Calculated properties

tetragonal LiPrTe (I4/mmm) by r²SCAN with the coupling to phonons -> r2SCAN Sommerfeld coefficient 3.49 mJ/(mol K²)
tetragonal DyAgTl2 (I4/mmm) by r²SCAN with the coupling to phonons -> r2SCAN Sommerfeld coefficient 4.90 mJ/(mol K²)